First-principles data

We ran r²SCAN on LaCoNiAs$_2$ (P4/nmm, tetragonal) and found that its DOS-weighted average of E − E$_F$ over occupied Ni 3d states is -2.24 eV, its occupation n_4s per As atom is 1.6, its DOS-weighted average of E − E$_F$ over occupied As 4s states is -11.64 eV, its occupation n_4p per As atom is 3.7 and its DOS-weighted average of E − E$_F$ over occupied As 4p states is -4.08 eV.
When La6Sb3TeSe2 (C2/m) is calculated with r2SCAN+rVV10, the DOS-weighted average of E − E$_F$ over occupied Sb 5p states is -2.39 eV, the occupation n_5s per Te atom is 1.6, the DOS-weighted average of E − E$_F$ over occupied Te 5s states is -12.12 eV, the occupation n_5p per Te atom is 4.4, the DOS-weighted average of E − E$_F$ over occupied Te 5p states is -3.91 eV and the occupation n_4p per Se atom is 4.5.
We ran r2SCAN+rVV10 on CsTl$_6$Bi$_2$ (P4/mmm, tetragonal) and found that its DOS-weighted average of E − E$_F$ over occupied Bi 6s states is -10.61 eV, its occupation n_6p per Bi atom is 3.4 and its DOS-weighted average of E − E$_F$ over occupied Bi 6p states is -2.06 eV.
We ran r2SCAN+U+rVV10 on InVI$_4$ (C2/m, monoclinic) and found that its DOS-weighted average of E − E$_F$ over occupied I 5p states is -3.40 eV.
When BaInGe$_2$Se$_6$ (C2/c, monoclinic) is calculated with r2SCAN+rVV10, the DOS-weighted average of E − E$_F$ over occupied Ge 4s states is -10.03 eV, the occupation n_4p per Ge atom is 2.2, the occupation n_4p per Se atom is 4.6 and the DOS-weighted average of E − E$_F$ over occupied Se 4p states is -3.40 eV.
When Ta$_3$Sb$_2$S$_6$ (P6$_3$/mcm, hexagonal) is calculated with r²SCAN, the DOS-weighted average of E − E$_F$ over occupied S 3p states is -3.92 eV.
We ran r2SCAN+rVV10 on Ba7Ga4Sb9 (Pmmn) and found that its DOS-weighted average of E − E$_F$ over occupied Sb 5s states is -8.98 eV, its occupation n_5p per Sb atom is 4.2 and its DOS-weighted average of E − E$_F$ over occupied Sb 5p states is -2.08 eV.
When EuMn2Sb2 (P-3m1) is calculated with r2SCAN+rVV10, the DOS-weighted average of E − E$_F$ over occupied Sb 5s states is -9.93 eV, the occupation n_5p per Sb atom is 4.2 and the DOS-weighted average of E − E$_F$ over occupied Sb 5p states is -3.00 eV.